r²SCAN predicts that TiOsSi (titanium osmium silicide) [#46] has a real permittivity ε′ at 633 nm of 16 and an imaginary part of the relative permittivity at 633 nm of 27. r²SCAN predicts that the Ca-Ni-Zn compound CaNi4Zn8 [#139] has a real permittivity ε′ at 633 nm of -2.7 and an imaginary part of the relative permittivity at 633 nm of 16. r²SCAN+rVV10 predicts that the Ba-Pd-Al compound BaPdAl [#129] has a real permittivity ε′ at 633 nm of -10 and an imaginary part of the relative permittivity at 633 nm of 13. r²SCAN predicts that Mg10Ag3Ga3 [P-62m] has a real permittivity ε′ at 633 nm of -28 and an imaginary part of the relative permittivity at 633 nm of 24. r²SCAN predicts that Co2ZnGe [Fm-3m] has a real permittivity ε′ at 633 nm of 2.6 and an imaginary part of the relative permittivity at 633 nm of 18. r²SCAN gives Mg3Ni4Sn2 [P-3m1] a real permittivity ε′ at 633 nm of 5.1 and an imaginary part of the relative permittivity at 633 nm of 14. r²SCAN predicts that Mg5Pd4Pt [P4/mmm] has a real permittivity ε′ at 633 nm of -9.6 and an imaginary part of the relative permittivity at 633 nm of 9.9. r²SCAN predicts that Mo6AlSn [Pm-3] has a real permittivity ε′ at 633 nm of 5.0 and an imaginary part of the relative permittivity at 633 nm of 33. r²SCAN+rVV10 gives 1T-PtSe2 [P-3m1] a real permittivity ε′ at 633 nm of 7.7 and an imaginary part of the relative permittivity at 633 nm of 20. r²SCAN predicts that the Ba-Cu-Sn compound BaCu2Sn [#166] has a real permittivity ε′ at 633 nm of -0.15 and an imaginary part of the relative permittivity at 633 nm of 14. r²SCAN predicts that the Ca-Au-Bi compound Ca8Au2Bi [#12] has a real permittivity ε′ at 633 nm of -6.3 and an imaginary part of the relative permittivity at 633 nm of 11. r²SCAN gives TiAg4Zn5 [P4/mmm] a real permittivity ε′ at 633 nm of -9.1 and an imaginary part of the relative permittivity at 633 nm of 17. r²SCAN gives the La-Zr-Ir compound La3Zr7Ir4 [#12] a real permittivity ε′ at 633 nm of -3.0 and an imaginary part of the relative permittivity at 633 nm of 21. r²SCAN predicts that Sc2Ta3C4 (scandium tantalum carbide) [#12] has a real permittivity ε′ at 633 nm of 0.79 and an imaginary part of the relative permittivity at 633 nm of 15. r²SCAN gives the La-Y-Ru compound LaYRu [#189] a real permittivity ε′ at 633 nm of -2.5 and an imaginary part of the relative permittivity at 633 nm of 28. r²SCAN+rVV10 predicts that La6SiAs2Te3 [#12] has a real permittivity ε′ at 633 nm of 6.9 and an imaginary part of the relative permittivity at 633 nm of 4.1. r²SCAN gives Ca2Ir4AlSi3 (calcium iridium aluminum silicide) [#115] a real permittivity ε′ at 633 nm of -2.5 and an imaginary part of the relative permittivity at 633 nm of 15. r²SCAN predicts that the Nb-Rh-Pt compound NbRh4Pt4 [#139] has a real permittivity ε′ at 633 nm of -7.3 and an imaginary part of the relative permittivity at 633 nm of 37. r²SCAN gives the Sr-Rh-Pd-Zn compound Sr2RhPdZn [#44] a real permittivity ε′ at 633 nm of -2.1 and an imaginary part of the relative permittivity at 633 nm of 12. r²SCAN gives the La-Ni-Pd-Al compound LaNiPdAl [#160] a real permittivity ε′ at 633 nm of -4.3 and an imaginary part of the relative permittivity at 633 nm of 17. r²SCAN+rVV10 gives CuInZrTeSe2 [Cmcm] a real permittivity ε′ at 633 nm of 11 and an imaginary part of the relative permittivity at 633 nm of 18. r²SCAN predicts that Mg2Ta2FeCoIr2 [#115] has a real permittivity ε′ at 633 nm of 12 and an imaginary part of the relative permittivity at 633 nm of 18. r²SCAN gives the La-Cu-Ag compound La5Cu2Ag5 [#12] a real permittivity ε′ at 633 nm of -9.4 and an imaginary part of the relative permittivity at 633 nm of 9.9. r²SCAN gives Co2Ni3Cu [P4/mmm] a real permittivity ε′ at 633 nm of -14 and an imaginary part of the relative permittivity at 633 nm of 23. r²SCAN gives Ca2Pt8Si (calcium platinum silicide) [#38] a real permittivity ε′ at 633 nm of -7.9 and an imaginary part of the relative permittivity at 633 nm of 24. r²SCAN gives CoRh4Al5 [P4/mmm] a real permittivity ε′ at 633 nm of 0.02 and an imaginary part of the relative permittivity at 633 nm of 15. r²SCAN predicts that V2MoGe (vanadium molybdenum germanide) [#131] has a real permittivity ε′ at 633 nm of 4.7 and an imaginary part of the relative permittivity at 633 nm of 36. r²SCAN gives Ba2EuReO6 [Fm-3m] a real permittivity ε′ at 633 nm of 3.0 and an imaginary part of the relative permittivity at 633 nm of 0.04. r²SCAN predicts that the Y-Ni-Ga compound Y3Ni3Ga8 [#12] has a real permittivity ε′ at 633 nm of -2.0 and an imaginary part of the relative permittivity at 633 nm of 23. r²SCAN gives the Ag-Ga-Al compound AgGa2Al6 [#15] a real permittivity ε′ at 633 nm of -42 and an imaginary part of the relative permittivity at 633 nm of 33. r²SCAN gives Sc4C2AsS [#187] a real permittivity ε′ at 633 nm of 8.0 and an imaginary part of the relative permittivity at 633 nm of 10. r²SCAN predicts that the La-Ni-In compound La4NiIn [#15] has a real permittivity ε′ at 633 nm of -7.7 and an imaginary part of the relative permittivity at 633 nm of 20.